Computed values

mBEEF gives YCo4Ga (space group F-43m) a unit cell volume of 330.7 Å³ and a number of formula units Z of 4. HSE06 predicts that Mg2N3Ta (space group Cmc21) has a volume of the conventional unit cell (Z = 4) of 315.8 Å³. PBEsol gives Hf5Rh (space group C2/m) a conventional cell volume of 236.9 Å³ and a number of atoms in the cell of 12. rev-vdW-DF2 predicts that SmSI (space group R-3m) has a volume of the conventional unit cell (hexagonal axes) of 585.5 Å³, a number of formula units Z of 6 and a volume per atom of 32.53 Å³. r²SCAN+rVV10 gives NPSr3 (space group Pm-3m) a volume of the conventional unit cell (Z = 1) of 127.2 Å³ and a volume per atom of 25.45 Å³. MACE-MPA-0+D3(BJ) (machine-learned potential) gives MgO3Sn (space group Cmcm) a unit cell volume (Z = 4) of 218.5 Å³. PBEsol gives Ba2TiMoO6 (space group P4/mmm) a conventional cell volume (10 atoms) of 128.2 Å³. r²SCAN+rVV10 gives PtSiTi (space group F-43m) a unit cell volume (12 atoms) of 200.6 Å³. r2SCAN gives NbCr2 (space group P63/mmc) a cell volume V (12 atoms) of 165.5 Å³. r²SCAN+rVV10 gives AgKS4Zn3 (space group Cm) a unit-cell volume of 381.1 Å³ and a number of atoms in the cell of 18. r²SCAN+rVV10 gives SeTe3W2 (space group R3m) a unit-cell volume (hexagonal axes) of 888.1 Å³ and a number of atoms in the cell of 36. r2SCAN gives Rb2CuF6 (space group I4/mmm) a volume of the conventional unit cell of 300.1 Å³, a number of atoms in the cell of 18 and a volume per atom of 16.67 Å³. r²SCAN+SOC gives BIn2NP2 (space group Cm) a unit cell volume (Z = 2) of 205.1 Å³ and a volume per atom of 17.10 Å³. MACE-MPA-0+D3(BJ) (machine-learned potential) gives MoS3SeW (space group P3m1) a unit cell volume of 221.4 Å³ and a number of atoms in the cell of 12. r2SCAN gives Ta13O33 (space group C2/m) a unit cell volume of 1325 Å³ and a number of formula units Z of 2. LDA predicts that AsO6PbSb (space group P312) has a conventional cell volume (9 atoms) of 119.4 Å³. r2SCAN predicts that BeCsScTe3 (space group Cmcm) has a unit cell volume (24 atoms) of 797.8 Å³. LDA gives Cd2SeTe (space group P3m1) a cell volume V of 122.0 Å³ and a number of formula units Z of 1. vdW-DF3-opt1 predicts that F6HgN6Zn2 (space group C2/m) (remark: doubtful: the cell isn't fully relaxed) has a unit cell volume of 437.2 Å³ and a number of atoms in the cell of 30. PBE predicts that CrMnO6Sr2 (space group P4/mmm) has a volume of the unit cell (Z = 1) of 114.0 Å³. r2SCAN gives AsN3Zr4 (space group P63/mmc) a unit-cell volume of 221.8 Å³, a number of atoms in the cell of 16 and a volume per atom of 13.86 Å³. r2SCAN gives Fe6GaIn (space group P4/mmm) a cell volume V of 103.7 Å³, a number of formula units Z of 1 and a volume per atom of 12.97 Å³. r2SCAN predicts that CrO3Sc (space group R3c) has a cell volume (hexagonal axes, Z = 6) of 315.3 Å³. HSE06 predicts that Cu2In3Si2 (space group C2/m) (remark: doubtful: it relaxed to a cell whose proportions differ from the given one's by over 8%) has a conventional cell volume (Z = 2) of 264.5 Å³ and a volume per atom of 18.89 Å³.